The (110) surface of Sr2FeSbO6 (No. 87) (Sr2O2 termination above O and, on the other side, O termination above FeSbO2) was studied in r2SCAN+U, where its surface energy averaged over both terminations equals 1.30 J/m2, its filled surface-state level above E_v equals 0.23 eV, its energy separation of unfilled surface states below the conduction-band bottom equals 0.80 eV and its half the trace of the mean surface stress tensor (tensile positive) equals 2.0 N/m.
Pt3Sn2 (No. 62) was studied in r2SCAN meta-GGA, where its magnetic moment equals 0.00 μ_B/atom.
CsCuCrTeSe2 (No. 11) was studied in r2SCAN+rVV10, where its magnetization equals 0.20 T and its P(E_F) equals 34 %.
Ag10Au2In3Ga (No. 47) was studied in DFT (PBEsol), where its calculated band gap E_g equals 0.00 eV.
The (331) surface of W3Mo (No. 225) was studied in r2SCAN meta-GGA, where its work function Φ equals 4.39 eV.
ScCrFe (No. 12) was studied in r2SCAN+SOC, where its anisotropy constant K equals 0.45 MJ/m³, its magnetic anisotropy ΔE equals 0.067 meV per magnetic atom, its anisotropy field equals 2.8 T, its magnetic hardness parameter √(K/(μ₀M_s²)) equals 1.85, its upper limit of the energy product equals 33 kJ/m³ and its spin magnetization equals 0.41 T.
Within r2SCAN meta-GGA, YNiCu2Ga4 (No. 166) is found to have a mean Bader basin volume V_Bader of Y of 16.6 Å³, a mean Bader basin volume V_Bader of Ni of 12.7 Å³, a mean Bader basin volume V_Bader of Cu of 14.4 Å³ and a mean Bader basin volume V_Bader of Ga of 16.6 Å³.
Within r2SCAN meta-GGA, the O 1s core level of CaAl4O7 (C2/c) (reference: IrO2, in space group 136) is found to have a BE relative to the VBM of 529.05 eV, a core-level shift (CLS) of -0.95 eV, an initial-state core-level shift of -3.80 eV and a final-state part of the XPS binding energy shift of 2.85 eV.
Neutral v_Ti in hafnium titanate (No. 2) (titanium chemical potential at its upper limit) was studied in r2SCAN meta-GGA, where its change in total magnetic moment equals 0.0 μB.
SrMgPdSi2 (No. 119) was studied in r2SCAN meta-GGA, where its mean atoms-in-molecules (AIM) charge on Sr equals 1.35 e, its mean atoms-in-molecules (AIM) charge on Mg equals 1.56 e, its mean atoms-in-molecules (AIM) charge on Pd equals -0.94 e and its mean atoms-in-molecules (AIM) charge on Si equals -0.99 e.
Ag3SnTe2 (No. 12) was studied in r2SCAN+rVV10, where its tin electric field gradient (V_zz) equals -35.0 ×10²¹ V/m² and its η_Q(Sn) equals 0.15.
Within r2SCAN+rVV10, BiF5 (I4/m) is found to have a hull distance of 0.0 meV/atom, a cohesive energy of 3.14 eV/atom, a ρ of 5.99 g/cm^3 and a formation energy per atom including spin-orbit coupling of -1.895 eV/atom. In the lab, it shows a density of 5.4 g/cm³ (tetragonal).
Within HSE06 hybrid DFT, Na2PbCd3O6 (No. 151) is found to have a ΔE_f of -1.17 eV/atom.
Within r2SCAN+rVV10, Th(SO4)(TeO3) (No. 14) is found to have an intralayer electron effective mass of 5.3 m_e, a density of states effective mass for electrons of 9.2 m_e, a 300 K effective density of conduction-band states N_C of 7e+20 cm^-3, an energy distance from the lowest conduction band to the next of 0.00 eV, a hole eff. mass of 8.2 m_e and a hole mass m_h along the layers of 9.7 m_e.
CsAuCl6 (No. 148) was studied in r2SCAN+D3(BJ)-ATM, where its lowest q = 0 optical phonon frequency ν_opt (minus sign if imaginary) equals 48.58 cm⁻¹, its average high-frequency dielectric constant equals 4.204 and its long-wavelength refractive index n_∞ averaged over polarisation directions equals 2.050.
Sr2NiF6 (Pbca) was studied in r2SCAN+U+rVV10, where its calculated band gap E_g equals 5.09 eV.
Ca6MnO8 (No. 225) was studied in r2SCAN+U, where its hull distance equals 19 meV/atom and its ρ equals 3.41 g/cm^3.
Within r2SCAN+U, CaCoSnO4 (Imma) (remark: without LO-TO splitting) is found to have a top zone-centre optical mode of 650 cm⁻¹.
Zn5Te4Se (P3m1) was studied in HSE06 hybrid DFT, where its calculated smallest direct gap equals 1.51 eV, its calculated band gap including spin-orbit coupling equals 1.20 eV and its calculated E_g^dir (with SOC) equals 1.20 eV.
Sc2ZrN3 (No. 71) (uniaxially strained by -1% along [010]) was studied in HSE12s, where its average volume per atom equals 11.3 Å^3/atom.
BaAu (No. 166) was studied in LAK (remark: doubtful), where its D(E) averaged from about 0.2 eV below to about 0.2 eV above E_F equals 0.485 states/eV per atom and its avg. Fermi velocity v_F equals 4.089 10⁵ m/s.
Na2PbI4 (No. 65) (-1.2% biaxial strain parallel to (001)) was studied in DFT (PBEsol), where its E(ε) − E(0) equals 0.736 meV/atom and its average in-plane stress (σ_xx + σ_yy)/2 (tensile > 0) equals -0.269 GPa.
Within r2SCAN+rVV10, SrCO3(100)/Cr2O3(0001) is found to have a work of separation of 1.08 J/m2, a minimum distance across the interface d_min of 2.11 Å and an interfacial dipole of -0.22 eV.
Rb2B2P2O9 (P-1) was studied in r2SCAN meta-GGA, where its average volume per atom equals 13.0 Å^3/atom.
NbB(001)/Ni(111) was studied in r2SCAN+rVV10, where its work of separation equals 4.46 J/m2, its minimum distance across the interface d_min equals 2.04 Å and its work function difference (NbB minus Ni) equals -1.58 eV.
C_As in Rb2Mg5As4 (No. 63) (Wyckoff position 8g (0.16, 0.75, 0.25)) was studied in r2SCAN+rVV10 with HSE06 band edges (remark: further charges may be stable), where its ZPL of the conduction-band-to-defect transition (initial charge state 0) equals 1.41 eV, its reorganization energy for electron capture by the q = 0 defect equals 0.36 eV, its average vibrational quantum for electron capture by a centre of charge 0 equals 34 meV, its Huang–Rhys factor S (lower bound, electron capture, q = 0) equals 10.6, its classical barrier for nonradiative electron capture in the 0 charge state equals 0.75 eV and its emission peak energy for radiative electron capture in charge state 0 equals 1.05 eV.
Within r2SCAN meta-GGA, PtCu2Au (No. 65) is found to have an elastic modulus c11 of 287 GPa, an elastic modulus c12 of 168 GPa, an elastic modulus c13 of 133 GPa, an elastic modulus c22 of 203 GPa, an elastic modulus c23 of 170 GPa and an elastic modulus c33 of 270 GPa.
Y5RuPt2 (No. 55) was studied in r2SCAN meta-GGA, where its bare conduction-electron plasma energy E_p equals 2.10 eV, its smallest principal Drude plasma energy ħω_p equals 1.77 eV, its position of the lowest plasmon resonance equals 12.44 eV, its Q_LSP (−ε′/ε″) at 633 nm equals 0.01, its solar absorptivity of the opaque material equals 45 % and its light transmittance τ_v of a 10 nm layer equals 30 %.
AlSiS (No. 166) was studied in DD-r2SCANH, where its calculated band gap E_g equals 1.83 eV.
Within r2SCAN meta-GGA, the (110) surface of MgMo4Ir5 (No. 123) (3.9 Å thick layer) is found to have a D(E) averaged from about 0.2 eV below to about 0.2 eV above E_F of 0.895 states/eV per atom.
LaYO3(100)/CdSnAs2(110) was studied in r2SCAN+rVV10, where its work of separation equals 1.24 J/m2, its minimum distance across the interface d_min equals 2.04 Å and its interfacial dipole equals -1.13 eV.
Within r2SCAN meta-GGA, Pd4Cu5Al (No. 2) is found to have a mean atoms-in-molecules (AIM) charge on Pd of -0.61 e, a mean atoms-in-molecules (AIM) charge on Cu of 0.12 e and a mean atoms-in-molecules (AIM) charge on Al of 1.88 e.